DFT results

formula, space group, system, theory, result
SnSiGe2, #156, "substitutional aluminum on the tin site (AlSn) (next to 4 Ge), 1 in 8", DFT (PBE), calculated gap between filled and empty levels 0.000 eV
HfTi3O8, Cmmm, "N substituting for O (site 2 of 3), 12.5% N", hybrid DFT (HSE06), calculated gap between filled and empty levels 1.882 eV; net spin moment of the cell 1 μB; largest spin moment on one atom 0.548 μB
InAlO3 (indium aluminum oxide), #155, "substitutional nitrogen on the oxygen site (NO) (4-fold site), 4.17% N", HSE06@PBE, calculated gap between filled and empty levels 2.089 eV; net spin moment of the cell 1 μB; largest spin moment on one atom 0.247 μB
InAlN2 (indium aluminum nitride), #156, "neutral vacant indium site (VIn) (site 3 of 3), 36-atom cell", DFT (PBE), calculated gap between filled and empty levels 0.000 eV